Crystal & Symmetry & Functional & Result \\
\hline
trigonal LiHoO2 & #156 & r2SCAN & ρ 6.54 g/cc; signed distance to the hull of all other phases (positive above) 70 meV atom⁻¹ \\
hexagonal SrAgGe & #194 & r2SCAN & ρ 5.78 g/cc; cohesive energy E_c 3.31 eV atom⁻¹; electronic DOS g(E_F) 0.54 per eV per atom \\
tetragonal Ir3B2 & #139 & LDA & ρ 18.08 g/cc; electronic DOS g(E_F) 0.75 per eV per atom \\
monoclinic RuSi2P4 & #8 & r2SCAN & ρ 4.08 g/cc; signed distance to the hull of all other phases (positive above) 35 meV atom⁻¹; cohesive energy E_c 4.58 eV atom⁻¹ \\